crystal & symmetry & method & result \\
\hline
Pd$_3$RuPt$_2$Si$_3$ & Amm2, No. 38 & MACE-MPA-0 (machine-learned potential) & unit cell volume (Z = 2) 259.6 Å³ \\
Sb$_2$O$_2$(SO$_4$) & C2/c, No. 15 & HSE06 hybrid DFT & unit cell volume 549.4 Å³; number of atoms in the cell 36 \\
CoRh$_2$Se$_2$S$_2$ & Imma, No. 74 & PET-OMAD-S (machine-learned potential) & conventional cell volume (28 atoms) 464.3 Å³ \\
KAg$_2$PTe$_4$ & I$\bar{4}$2m, No. 121 & HSE06 hybrid DFT & volume of the conventional unit cell 527.1 Å³; number of formula units Z 2 \\
MgAg$_2$SnS$_4$ & I$\bar{4}$, No. 82 & vdW-DF-cx & conventional cell volume (Z = 2) 382.2 Å³ \\
ZnGa$_2$Se$_4$ & Fd$\bar{3}$m, No. 227 & PET-OMat-S (machine-learned potential) & conventional cell volume 1273 Å³; number of atoms in the cell 56; volume per atom 22.74 Å³ \\
InGa$_2$P$_2$Sb & Imm2, No. 44 & GGA-PBEsol & unit cell volume (Z = 2) 292.9 Å³; volume per atom 24.41 Å³ \\
InO(OH) & Pmn2$_1$, No. 31 & HSE06+D3 & volume of the unit cell (8 atoms) 78.48 Å³ \\
InGaAl2N4 & Pmm2 & r2SCAN meta-GGA & volume of the conventional unit cell 94.39 Å³; number of formula units Z 1 \\
ZrPtPd$_2$Ge$_2$ & P2/m, No. 10 & GGA-PBE & cell volume V 201.1 Å³; number of formula units Z 2 \\
C$_2$H$_{10}$MgN$_8$O$_4$ & P2$_1$/c, No. 14 & r²SCAN+rVV10 & unit cell volume 440.5 Å³; number of formula units Z 2 \\
Y$_4$AlN$_5$ & R$\bar{3}$m, No. 166 & PET-MAD-S 1.6 (machine-learned potential) & cell volume V (hexagonal axes, Z = 3) 402.1 Å³ \\
In$_4$SbN$_3$ & Pm$\bar{3}$m, No. 221 & r2SCAN meta-GGA & unit-cell volume (Z = 1) 138.1 Å³; volume per atom 17.27 Å³ \\
FeNiIr2 & I-4m2 & r2SCAN meta-GGA & unit cell volume 103.0 Å³; number of atoms in the cell 8 \\
Tl$_2$CeP$_2$S$_7$ & P2$_1$/c, No. 14 & HSE06 hybrid DFT & unit cell volume 1316 Å³; number of formula units Z 4; volume per atom 27.41 Å³ \\
WZn$_7$ & Fm$\bar{3}$m, No. 225 & HSE06 hybrid DFT & unit-cell volume (Z = 4) 471.3 Å³; volume per atom 14.73 Å³ \\
Hg3Be2S5 & R3m & MACE-MPA-0+D3(BJ) (machine-learned potential) & unit-cell volume (hexagonal axes) 615.6 Å³; number of atoms in the cell 30; volume per atom 20.52 Å³ \\
AuAl & Pm$\bar{3}$m, No. 221 & r²SCAN+D3(BJ) & unit-cell volume (Z = 1) 31.59 Å³ \\
YOBiS$_2$ & P4/nmm, No. 129 & MACE-MPA-0+D3(BJ) (machine-learned potential) & unit cell volume 210.9 Å³; number of atoms in the cell 10 \\
Hg$_2$SnSiP$_4$ & C2, No. 5 & rVV10 & volume of the unit cell 389.5 Å³; number of formula units Z 2 \\
Mo4N5 & C2/m & r2SCAN meta-GGA & volume of the unit cell 1099 Å³; number of formula units Z 12 \\
PtAg$_2$CuAl$_4$ & P3m1, No. 156 & GGA-PBEsol & conventional cell volume 125.4 Å³; number of atoms in the cell 8 \\
NbMoMgC & P$\bar{3}$m1, No. 164 & PET-OMAD-S (machine-learned potential) & unit cell volume (Z = 2) 118.5 Å³ \\
Ta$_6$MoRh & Cmmm, No. 65 & r²SCAN+SOC & volume of the unit cell 271.6 Å³; number of atoms in the cell 16 \\
SrCaS$_2$O$_8$ & R$\bar{3}$, No. 148 & GGA-PBEsol & volume of the conventional unit cell (hexagonal axes) 459.1 Å³; number of formula units Z 3 \\
BaPrSn$_2$S$_6$ & Pmc2$_1$, No. 26 & r2SCAN meta-GGA & cell volume (Z = 4) 984.8 Å³; volume per atom 24.62 Å³ \\
antifluorite Rb2Te & Fm-3m & GGA-PBEsol & cell volume (Z = 4) 600.8 Å³ \\
Sc$_2$Se$_3$ & R$\bar{3}$m, No. 166 & rev-vdW-DF2 & unit cell volume (hexagonal axes, 15 atoms) 359.5 Å³; volume per atom 23.97 Å³ \\
Li$_2$Sc$_2$PdPtAl$_2$ & P$\bar{4}$m2, No. 115 & r2SCAN meta-GGA & volume of the conventional unit cell 127.0 Å³; number of atoms in the cell 8 \\
Sc$_2$InSe$_4$Cl & C2/m, No. 12 & GGA-PBEsol & unit cell volume 341.6 Å³; number of atoms in the cell 16; volume per atom 21.35 Å³ \\
Cs$_2$Sn(IO$_3$)$_6$ & R$\bar{3}$, No. 148 & r2SCAN meta-GGA & unit-cell volume (hexagonal axes, Z = 3) 1415 Å³ \\
Sb2Ga2P3As & P3m1 & r2SCAN meta-GGA & volume of the conventional unit cell 212.3 Å³; number of formula units Z 1 \\